Calculated properties

Compound & Space group & Functional & Result \\
\hline
C18H20N8O2Pt & P-1 & r²SCAN+rVV10 & conventional cell volume (Z = 1) 463.5 Å³; volume per atom 9.460 Å³ \\
AgCd2Cu3Ge2Te8 & C2 & GGA-PBEsol & unit cell volume (Z = 2) 921.7 Å³; volume per atom 28.80 Å³ \\
KLaO6Ti2 & P4/mmm & MACE-MPA-0 (machine-learned potential) & volume of the conventional unit cell (10 atoms) 122.0 Å³; volume per atom 12.21 Å³ \\
BaMgS2 & Cmcm & PET-OMat-S (machine-learned potential) & cell volume V 428.6 Å³; number of atoms in the cell 16; volume per atom 26.79 Å³ \\
M'-YTaO4 & P2/c & r²SCANh & cell volume V 146.4 Å³; number of formula units Z 2; volume per atom 12.20 Å³ \\
BGaS4Zn & I-4 & HSEsol & unit cell volume 256.2 Å³; number of formula units Z 2 \\
Li2CdSiO4 & C2221 & MACE-MPA-0+D3(BJ) (machine-learned potential) & volume of the unit cell (Z = 4) 378.7 Å³; volume per atom 11.83 Å³ \\
YLaAl2Si2 & P-3m1 & GGA-PBEsol & volume of the conventional unit cell (6 atoms) 125.4 Å³ \\
CaSi2B2O8 & Pnma & RPBE & unit cell volume 581.9 Å³; number of formula units Z 4 \\
Mg6O8Ti & Fm-3m & r²SCAN & unit-cell volume (Z = 4) 598.2 Å³ \\
livingstonite HgS8Sb4 & - & r²SCAN & unit cell volume (Z = 8) 2643 Å³ \\
PbZnSe2 & Cm & BEEF-vdW & cell volume V (Z = 4) 494.9 Å³ \\
AsBCaO5 & P3121 & GGA-PBEsol & unit cell volume (24 atoms) 277.1 Å³ \\
CsCuNdTe3 & Cmcm & r²SCAN+rVV10 & cell volume V (Z = 4) 857.5 Å³ \\
CdIn4SSb4 & R3m & r²SCAN+rVV10 & volume of the conventional unit cell (hexagonal axes, 30 atoms) 986.1 Å³ \\
Cu4PdSc & F-43m & PET-OMat-S (machine-learned potential) & conventional cell volume 330.8 Å³; number of atoms in the cell 24 \\
Fe2O(PO4) & C2/c & PBE+U & volume of the unit cell 372.2 Å³; number of formula units Z 4; volume per atom 11.63 Å³ \\
MoReTe4 & P-6m2 & LDA & volume of the conventional unit cell (6 atoms) 142.1 Å³ \\
Cs3Rb2InBr6 & C2/m & r²SCAN+rVV10 & cell volume 1021 Å³; number of formula units Z 2; volume per atom 42.53 Å³ \\
L12 GaPt3 & - & PET-MAD-S 1.6 (machine-learned potential) & unit cell volume 59.74 Å³; number of atoms in the cell 4 \\
CdGeLi2Se3Te & Cm & PET-OMat-S (machine-learned potential) & volume of the unit cell 428.5 Å³; number of formula units Z 2; volume per atom 26.78 Å³ \\
Ag3Ni & Pm-3m & GGA-PBE & unit cell volume 64.59 Å³; number of formula units Z 1 \\
1T-tantalum(IV) sulfide & P-3m1 & rev-vdW-DF2 & unit cell volume (Z = 1) 57.26 Å³ \\
ScTiZr4 & P-1 & r²SCAN & cell volume V 271.4 Å³; number of formula units Z 2 \\
LiLuNiGe & F-43m & PET-OMat-S (machine-learned potential) & cell volume 238.4 Å³; number of formula units Z 4 \\
NbMo2S4Se2 & P3m1 & rev-vdW-DF2 & cell volume V 177.0 Å³; number of formula units Z 1; volume per atom 19.67 Å³ \\
BiCa2MgSb & Cmc21 & r²SCAN & conventional cell volume (20 atoms) 612.6 Å³; volume per atom 30.63 Å³ \\
S2Sc3Se & Immm & r²SCAN+SOC & unit-cell volume (12 atoms) 222.8 Å³ \\
BiSc7Al24N32 & Cmm2 & r²SCANh & conventional cell volume 1472 Å³; number of atoms in the cell 128 \\
BiCuLi2 & F-43m & GGA-PBEsol & cell volume V (Z = 4) 266.7 Å³ \\
half-Heusler BiFeNb & - & GGA-PBEsol & unit cell volume (12 atoms) 216.7 Å³ \\
yttrium oxytungstate & P42/mnm & GGA-PBE & unit cell volume 248.0 Å³; number of formula units Z 2 \\